| crystal | symmetry | system | method | remark | result |
|---|---|---|---|---|---|
| tetragonal ordered Mg₀.₅Cd₀.₅Te | #115 | missing Mg atom (V_Mg), in the growth that favours it most | r2SCAN+rVV10 with HSE06 band edges | further charges may be stable | energy of defect formation with the Fermi level at the gap centre 1.38 eV |
| RbHTeOF4 | C2/c | - | HSE06 | - | optical permittivity ε_opt 2.20; refractive index (RI) 1.48; optical birefringence 0.042; reflectance R (hν < E_g) 0.038; α_e 8.99 Å³ per formula unit |
| rhombohedral digallium trisulfide | #166 | - | r2SCAN+rVV10 | - | exfoliation energy per unit area 18.2 meV/Å^2; monolayer ionization potential 6.882 eV; isolated-layer net areal moment density m/A 0 μB per nm²; calculated smallest direct bandgap minus fundamental bandgap of an isolated layer 0.34 eV; calculated band gap shift of the free-standing single layer relative to the bulk 0.35 eV |
| trigonal Mg₃Mn₃Se₄Te₂ | #156 | - | LDA | not the ground state; doubtful: the gap is so narrow that the bands may be inverted | directionally averaged hole effective mass (harmonic mean) 0.233 m0 |
| monoclinic Sr₂LaMoO₆ (strontium lanthanum molybdenum oxide) | #12 | - | HSE06 | - | optical permittivity ε_opt 4.36; refractive index (RI) 2.09; optical birefringence 0.030; reflectance R (hν < E_g) 0.124; α_e 19.0 Å³ per formula unit |
| cubic W-Rh compound W₃Rh | #225 | - | HSE06 | - | heat of formation 0.31 eV per atom |
| monoclinic C₆H₈Cl₂N₄ | #15 | - | r2SCAN+rVV10 shifted to the HSE06 gap | - | threshold energy for direct absorption of 1 per micrometer 4.80 eV; calculated onset energy in excess of the band gap E_g 0.15 eV; threshold energy for direct absorption of 10 per micrometer 5.31 eV; direct-transition absorption coefficient α(589 nm) 0.00 per μm; photovoltaic efficiency limit of a 0.5 μm film from direct optical transitions 0.0 % |
| tetragonal RbSr₂Cr₂F₁₁ (rubidium strontium chromium fluoride) | #139 | - | r2SCAN+U shifted to the HSE06 gap | - | n(E ⊥ c) at 589 nm 1.49; refractive index along the c axis at 589 nm 1.48 |
| Pd5CdSe | P4/mmm | - | r2SCAN | - | mean interband ε″ (800–2500 nm) 49 |
| ScRh₃(100)/cubic CdSe(100) | - | - | r2SCAN+rVV10 | - | shortest distance across the interface 2.37 Å; interface dipole -1.12 eV |
| tetragonal Cu-Sn compound Cu₃Sn | #139 | - | PBEsol | - | near-Fermi-level density of states (DOS, window half-width ≈ 0.2 eV) 0.246 states/eV per atom; avg. Fermi velocity v_F 9.588 10⁵ m/s |
| monoclinic Li₂FeO₃ (lithium iron oxide) | #5 | - | r2SCAN+U | - | Fe–O nearest-neighbor distance 1.86 Å; Li–O nearest-neighbor distance 2.01 Å |
| cubic La₂₁Mn₈C₁₂Sb₇ | #225 | - | r2SCAN | - | plasma frequency ω_p 1.10 eV; Fermi-surface rms average of v_F 1.46 ×10⁵ m/s; bulk resistivity × electron mean free path 64.7 ×10⁻¹⁶ Ω m² |
| Bi2O2Se | I4/mmm | on the r2SCAN structure | mTASK | - | calculated direct band gap 2.42 eV |
| orthorhombic Cu₂CdSnTe₂Se₂ | #42 | at 300 K | r2SCAN+rVV10 | - | κ_ph 3.9 W/mK; isotopically pure lattice thermal conductivity 4.0 W/mK; lattice thermal conductivity at a grain size of 100 nm 2.0 W/mK; lattice thermal diffusivity (D_lat) 2.6 mm²/s; volumetric heat capacity at constant volume 1.49 MJ/(m³ K); anharmonic phonon linewidth as a percentage of phonon frequency (weighted by heat capacity) 3.2 |
| CsBaCdGaTe4 | C2/c | - | HSE06 | - | V/N 39.2 A^3/atom |
| WNiSi | Pnma | (001) surface, 3.5 Å film | HISS | doubtful: it includes the strain energy of another functional's geometry | surface energy per unit area 2.79 J/m2 |
| orthorhombic La₃ScTe₆ (lanthanum scandium telluride) | #58 | - | r2SCAN+rVV10 | - | conduction-band density-of-states effective mass 0.41 m0; effective DOS N_c (T = 300 K) 6.7e+18 per cm³; energy separation between the two lowest conduction bands 0.19 eV; m_h* 0.38 m0; DOS effective mass m*_DOS (holes) 0.44 m0; effective density of states for holes at room temperature 7.4e+18 per cm³ |
| SrRuO4 | I41/amd | - | r2SCAN | - | CBM effective mass 9.00 m0 |
| KTaO3/SrZr0.5Ge0.5O3 on KTaO3(001) | - | - | a dielectric-dependent hybrid + SOC | this method failed a lab check: barrier for electrons | conduction band lineup (SrZr₀.₅Ge₀.₅O₃ measured from KTaO₃) 2.757 eV |
| cubic ZnS(110) on a NiSi₃P₄(102) substrate | - | - | r2SCAN+rVV10 with HSE06 band edges | - | valence band lineup (ZnS measured from NiSi₃P₄) -2.06 eV; conduction band lineup (ZnS measured from NiSi₃P₄) 0.43 eV |
| cubic Cr-Fe-Pd compound CrFe₄Pd | #216 | - | r2SCAN | - | V/N 13.0 A^3/atom |
| orthorhombic BiMg₂CrO₆ (bismuth magnesium chromium oxide) | #63 | - | r2SCAN+U | - | rate of change of the top mode's frequency with pressure 4.0 cm-1/GPa; γ_i of the highest-frequency mode 0.35; minimum Grüneisen coefficient of vibrational modes with wavenumbers of at least 50 cm-1 -13.9; volumetric elastic modulus 84 GPa |
| hexagonal CsPtO₃ (cesium platinum oxide) | #194 | - | HSE06 | - | maximum absolute site-projected moment within Pt spheres 0.28 μB; maximum absolute site-projected moment within O spheres 0.26 μB |
| catangasite (calcium tantalum gallium silicate) | - | - | r2SCAN | - | heat of formation -2.91 eV per atom |
| monoclinic PbGaF₅ (lead gallium fluoride) | #15 | - | r2SCAN | - | ⟨q_Bader⟩(Pb) 1.67 e; ⟨q_Bader⟩(Ga) 2.21 e; ⟨q_Bader⟩(F) -0.78 e |
| monoclinic Cd₅BeS₃Te₃ | #8 | -3.6% biaxial strain in the (001) plane | r2SCAN | - | CBM effective mass 0.15 m0 |
| KHg2InF8 | P-1 | - | r2SCAN shifted to the HSE06 gap | - | threshold energy for direct absorption of 1 per micrometer 4.43 eV; calculated onset energy in excess of the band gap E_g 0.54 eV; threshold energy for direct absorption of 10 per micrometer 5.57 eV; direct-transition absorption coefficient α(589 nm) 0.00 per μm; photovoltaic efficiency limit of a 0.5 μm film from direct optical transitions 0.0 % |
| cubic Mn-Ni-Cu-In compound MnNiCuIn | #216 | - | r2SCAN | - | electronic density of states at the Fermi level N(E_F) 0.43 per eV per atom |
| rhombohedral Ba₃In₂(HPO₃)₆ | #148 | - | r2SCAN | - | conduction-band effective mass parallel to the ab plane 1.3 m0; electron m* (∥ c) 0.74 m0 |
| Mo5Ge3 | I4/mcm | dilute Zr solute | r2SCAN | it replaces Mo | ΔH_sol at saturation 0.25 eV; volume change ΔV 5.8 Å³ per solute atom |
| monoclinic Sc₃Te₂Se₂ | #12 | - | r2SCAN+rVV10 | - | plasma frequency ω_p 2.85 eV; Fermi-surface rms average of v_F 4.41 ×10⁵ m/s; bulk resistivity × electron mean free path 27.8 ×10⁻¹⁶ Ω m²; smallest principal plasma frequency 2.60 eV; largest principal plasma frequency 2.98 eV; product of bulk resistivity and mean free path (ρ_0λ) along the optimal axis 24.2 ×10⁻¹⁶ Ω m² |